{"compound": "La2Zn2O5", "space_group": "Pnma", "method": "r²SCAN", "high-frequency dielectric constant ε∞ (r2SCAN)": 4.45}
{"compound": "Y6Sb5Se", "space_group": "C2/m", "method": "HSE03", "calculated Eg [eV]": 0.00}
{"compound": "FePd2O6", "space_group": "P-31m", "system": "atomically thin sheet, 3-layer", "method": "r2SCAN+rVV10", "remark": "doubtful", "cleaving energy [J/m²]": 0.49}
{"compound": "B2PSb", "space_group": "R3m", "system": "+3% biaxial strain in the (11-20) plane", "method": "r²SCAN", "cell length a [Å]": 3.541, "c lattice constant [Å]": 17.59, "ρ_calc [g cm⁻³]": 4.636, "average nearest-neighbor distance ⟨dNN⟩ [Å]": 2.062, "minimum first-shell distance around P [Å]": 1.970, "d_max from P to its first coordination shell [Å]": 2.168}
{"compound": "ThAu", "space_group": "Cmcm", "method": "r²SCAN", "saturation magnetization [T]": 0.10, "Fermi-level spin polarization [%]": -12}
{"compound": "Ge7C", "space_group": "Pmm2", "system": "biaxial ε∥ = +2%, (010) plane", "method": "r²SCAN", "cell length a [Å]": 3.891, "lattice constant b [Å]": 7.618, "c lattice constant [Å]": 5.505, "ρ_calc [g cm⁻³]": 5.295, "average nearest-neighbor distance ⟨dNN⟩ [Å]": 2.250, "minimum first-shell distance around Ge [Å]": 2.033}
{"compound": "Hf4Ni4Si7", "space_group": "I4/mmm", "method": "r²SCAN", "Drude plasma frequency [eV]": 2.42, "√⟨v_F²⟩ [×10⁵ m/s]": 2.78, "λ × ρ0 [×10⁻¹⁶ Ω m²]": 25.4, "ħω_p,min [eV]": 2.04, "max. plasma freq. [eV]": 3.05, "ρλ along the most favorable axis [×10⁻¹⁶ Ω m²]": 17.1}
{"compound": "ScPuI6", "space_group": "C2/m", "method": "r2SCAN+rVV10", "calculated minimum direct energy gap [eV]": 1.02}
{"compound": "KN5", "space_group": "Pnma", "method": "r²SCAN", "bulk modulus K [GPa]": 18}
{"compound": "Ag9Li", "space_group": "Pmmm", "method": "rev-vdW-DF2", "remark": "doubtful: the k-mesh, or the interpolation on it, may be too coarse", "DOS near EF (about ±0.2 eV) [states/eV per atom]": 0.271}
{"compound": "BaEuZnS3", "space_group": "Cmcm", "method": "r2SCAN+rVV10", "density of states at the Fermi energy [per eV per atom]": 0.20}
{"compound": "SrTa4O8", "space_group": "Pmm2", "method": "r²SCAN", "second-largest principal plasma energy ħω_p as a fraction of the largest": 0.84, "solar absorptance αs (flat surface) [%]": 71, "localised surface plasmon Q factor (−ε1/ε2) for 555 nm light": 0.00, "555 nm reflectivity [%]": 15, "reflectance contrast between polarisations at 555 nm [points]": 8}
{"compound": "BaAgTe2Se4", "space_group": "I-42m", "method": "r2SCAN+rVV10", "Vzz(Te) [×10²¹ V/m²]": -64.4, "asymmetry parameter η of the Te EFG tensor": 0.00, "Vzz(Se) [×10²¹ V/m²]": 40.2, "asymmetry parameter η of the Se EFG tensor": 0.38}
{"compound": "Si", "system": "fluorine at an interstitial site next to substitutional zinc (F(i)–Zn(Si))", "method": "HSE", "E(+/0) - E_VBM [eV]": 0.07, "E_CBM - E(+/0) [eV]": 1.08, "E(0/-) - E_VBM [eV]": 0.44, "E_CBM - E(0/-) [eV]": 0.70}
{"compound": "Cs2MgZn3F12", "space_group": "R-3m", "method": "r²SCAN", "PDOS(EF) of zinc 3d orbitals per eV per atom of Zn": 0.49, "PDOS(EF) of fluorine 2p orbitals per eV per atom of F": 0.28}
{"compound": "Sb2Te3", "space_group": "P-3m1", "system": "conduction-band electrons", "method": "r2SCAN + SOC", "remark": "The undoped crystal's own electrons and holes change the coefficient by 10 μV/K or more up to 10¹⁸ per cm³ at 300 K, up to 10¹⁹ at 600 K and up to 10²⁰ at 900 K, and the second set's often at heavier doping and lower temperature too. Those values hang on the gap, and on giving electrons and holes the same relaxation time. r2SCAN usually makes a gap too narrow. HSE06 gives these bands a gap of 0.16 eV", "thermopower at 900 K for a doping level of 1e+18 cm⁻³ [uV/K]": -5, "thermopower at 900 K for a doping level of 1e+19 cm⁻³ [uV/K]": -60, "thermopower at 900 K for a doping level of 1e+20 cm⁻³ [uV/K]": -173, "thermopower at 900 K for a doping level of 1e+21 cm⁻³ [uV/K]": -125}
{"compound": "Ba2MgPt4Zn3", "space_group": "P-4m2", "method": "r²SCAN", "bare conduction-electron plasma energy Ep [eV]": 3.74, "smallest principal value of unscreened ħω_p [eV]": 3.13, "lowest plasmon frequency [eV]": 11.19, "localised surface plasmon Q factor (−ε1/ε2) for 633 nm light": 0.33, "solar absorptance of an opaque sample [%]": 41, "visible light transmittance of a 10 nm film [%]": 36}
{"compound": "Pd4Zn2GaSn", "space_group": "P4/mmm", "method": "r²SCAN", "hyperbolic spectral bandwidth Δ(ħω) [eV]": 0.00, "average interband contribution to Im(ε) in the 800–2500 nm range": 9.6}
{"compound": "Cs2Sr3I8", "space_group": "C2/m", "method": "r2SCAN+rVV10", "distance to the convex hull [meV atom⁻¹]": 54, "cohesive energy of the solid [eV atom⁻¹]": 3.33, "ρ_calc [g cm⁻³]": 3.68, "formation energy per atom including spin-orbit coupling [eV atom⁻¹]": -1.855}
{"compound": "scheelite-type RbIO4", "method": "r²SCAN", "net magnetization [μB per atom]": 0.00}
{"compound": "K2MnS2", "space_group": "Ibam", "method": "r2SCAN+rVV10", "m*h,∥c [m0]": 3.3, "a-axis hole mass mh,a [m0]": 9.9, "mh* (∥ b) [m0]": 11}
{"compound": "KSmP2S7", "space_group": "P2_1/c", "method": "r²SCAN", "B/G": 1.92, "compressional wave velocity [km s⁻¹]": 3.67, "sound velocity vT (shear mode) [km s⁻¹]": 2.04, "Debye sound velocity vD [km s⁻¹]": 2.27, "Debye temperature [K]": 232, "minimal lattice thermal conductivity (k_min) [W/mK]": 0.51}
{"compound": "Ra2ReF8", "space_group": "C2/m", "method": "r²SCAN", "valence-band separation Ev1 − Ev2 within the VBM spin channel [eV]": 0.00, "ΔE to VB top of opposite spin [eV]": 2.53}
{"compound": "TaW2MoP4", "space_group": "Pmm2", "method": "r²SCAN", "ΔEf [eV atom⁻¹]": -0.63}
{"compound": "Sc2O(TeO3)2", "space_group": "C2/c", "method": "r²SCAN", "electron mass 4° off the c-axis [m0]": 1.1, "electron effective mass me* along the b direction [m0]": 2.8, "effective mass of conduction electrons along a direction inclined 4° to the reciprocal lattice vector a* [m0]": 6.0}
{"compound": "NdSb", "space_group": "Fm-3m", "system": "holes", "method": "HSE", "thermopower at 300 K for a doping level of 1e+18 cm⁻³ [uV/K]": -3, "thermopower at 300 K for a doping level of 1e+19 cm⁻³ [uV/K]": -3, "thermopower at 300 K for a doping level of 1e+20 cm⁻³ [uV/K]": -3, "thermopower at 300 K for a doping level of 1e+21 cm⁻³ [uV/K]": 7}
{"compound": "In7IrVO8", "space_group": "F-43m", "method": "r²SCAN", "number of 3d electrons per vanadium atom in filled states": 3.0, "DOS-weighted average of E − E_VBM over occupied V 3d states [eV]": -4.28, "number of 2p electrons per oxygen atom in filled states": 4.9, "DOS-weighted average of E − E_VBM over occupied O 2p states [eV]": -4.95}
{"compound": "La3Tl2Ga", "space_group": "P-3m1", "method": "r²SCAN", "DOS near EF (about ±0.2 eV) [states/eV per atom]": 0.697, "arithmetic mean of the Voigt and Reuss shear moduli [GPa]": 21.54, "Young's modulus (Voigt–Reuss–Hill average) [GPa]": 56.95, "C11 [GPa]": 88.86, "C12 [GPa]": 39.76, "C13 [GPa]": 30.67}
{"compound": "MnRe2O8", "space_group": "C2/m", "method": "HSE", "ion-clamped dielectric constant": 3.28, "refractive index": 1.81, "birefringence": 0.100, "normal-incidence reflectance below the band gap": 0.083, "electronic polarizability volume [Å³ per formula unit]": 16.5}
{"compound": "Na2Pb3US6", "space_group": "C2/m", "method": "r2SCAN+rVV10", "electron band mass [m0]": 10.00}
{"compound": "MgZn3Sb3", "space_group": "R-3", "method": "r²SCAN", "Vzz(Mg) [×10²¹ V/m²]": 0.07, "asymmetry parameter η of the Mg EFG tensor": 0.00, "abs(CQ) for Mg [MHz]": 0.328, "position of the highest-frequency peak in the magnesium NQR spectrum [MHz]": 0.098, "Vzz(Zn) [×10²¹ V/m²]": 1.49, "asymmetry parameter η of the Zn EFG tensor": 0.63}
{"compound": "W2Co3Ag3", "space_group": "Amm2", "system": "at 2.5 GPa", "method": "MS2", "DOS near EF (about ±0.2 eV) [states/eV per atom]": 0.982}